Co₂InFeO₅ (P6₃/mmc, hexagonal) was studied in PBE+U, where its magnetic moment equals 0.00 μB per formula unit. Within HSE12, DyCuPb (P6₃mc, hexagonal) (remark: doubtful: the cell isn't fully relaxed; other calculations of this phase find no net moment) is found to have a magnetic moment per formula unit of 4.68 μB. Within DFT-HSE06, half-Heusler ZrPdSn is found to have a total moment μ_tot of 0.00 μB per formula unit. Within DFT-r2SCAN, ScCu₂GeSi (I4mm, tetragonal) is found to have a magnetic moment of 0.00 μB per formula unit. Sr₂CoPO₆ (Fm-3m, cubic) was studied in DFT-r2SCAN (remark: another spin order may be lower), where its total magnetic moment equals 4.0 μB per formula unit. MnFePt₄Ga₂ (P4/mmm, tetragonal) was studied in HISS, where its total magnetic moment equals 8.14 μB per formula unit. BiTe (P-3m1, trigonal) was studied in DFT-r2SCAN, where its total spin moment per formula unit equals 0.00 μB. Within HSEsol, K₂Zn₃Te₄ (C222, orthorhombic) is found to have a magnetic moment of 0.00 μB/formula unit. Ti₃Fe (Immm, orthorhombic) was studied in DFT-r2SCAN, where its total magnetic moment per formula unit equals 0.5 μB. Within DFT-r2SCAN, Sc₂IrIn₈ (P4/mmm, tetragonal) is found to have a total magnetic moment of 0.00 μB/formula unit. Magnéli phase V₅O₉ was studied in DFT-r2SCAN, where its total moment μ_tot equals 7.0 μB per formula unit. Within DFT-r2SCAN, CoNi₂Pt₃Cu₆ (C2/m, monoclinic) (remark: another spin order may be lower) is found to have a net moment of 2.70 μB/formula unit. V2Re2Se5Te3 (P3m1) was studied in r2SCAN+D3(BJ) (remark: doubtful; another spin order may be lower), where its total moment μ_tot equals 3.61 μB per formula unit. Ba₃PtN (Cmcm, orthorhombic) was studied in DFT-r2SCAN, where its total spin moment equals 0.00 μB per formula unit. Hf₃Te₅ (C2/m, monoclinic) was studied in r2SCAN+rVV10, where its total magnetic moment per formula unit equals 0.00 μB. LiAlSe₂ (I-42d, tetragonal) was studied in DFT-r2SCAN, where its magnetic moment per formula unit equals 0.00 μB. Sr₂Zr₇O₁₆ (P-31m, trigonal) was studied in DFT-r2SCAN, where its total magnetic moment equals 0.00 μB per formula unit. CsMgAlSe₃ (Cmcm, orthorhombic) was studied in r2SCAN+rVV10, where its total magnetic moment equals 0.00 μB/formula unit. KTlCrO3 (Cmcm) was studied in PBE+U, where its net magnetic moment equals 0.00 μB per formula unit. vacancy-ordered double perovskite Cs₂PtI₆ was studied in DFT-r2SCAN, where its total magnetic moment equals 0.00 μB per formula unit. Within DFT-HSE06, Pb₅Cu₂Se₆ (Cm, monoclinic) is found to have a net magnetic moment per f.u. of 0.00 μB. Sr₄CoAg₃ (R-3m, rhombohedral) was studied in DFT (LDA) (remark: not the ground state), where its total magnetic moment equals 0.09 μB/formula unit. CrIr₂ (Immm, orthorhombic) was studied in DFT-r2SCAN, where its magnetic moment per formula unit equals 0.00 μB. LiNi₃AlO₅ (C2/m, monoclinic) was studied in DFT-HSE06, where its net magnetic moment equals 0.00 μB per formula unit. NiAg₃Cu₄ (Cm, monoclinic) was studied in r2SCAN+rVV10, where its magnetic moment equals 0.40 μB/formula unit. LiPtSn₂ (Fm-3m, cubic) was studied in DFT-r2SCAN, where its magnetic moment equals 0.00 μB per formula unit. Within DFT-PBEsol, CsAu(IO₃)₄ (C2, monoclinic) is found to have a net moment per formula unit of 0.00 μB. Within r2SCAN+rVV10, PbPt2I6 (C2/m) is found to have a magnetic moment of 0.00 μB per formula unit. Within DFT-HSE06, Ca2TmSbO6 (R-3) (remark: 4f moments left out) is found to have a magnetic moment of 0.00 μB per formula unit. Within r2SCAN+rVV10, AgCu₃TiS₄ (P-43m, cubic) is found to have a total magnetic moment per formula unit of 0.00 μB. Within DFT-r2SCAN, Ni₃Cd₂Ga₂ (I4/mmm, tetragonal) is found to have a total magnetic moment per formula unit of 0.00 μB. Within DFT-r2SCAN, CrIrGa (P3m1) (remark: another spin order may be lower) is found to have a magnetic moment of 3.19 μB per formula unit.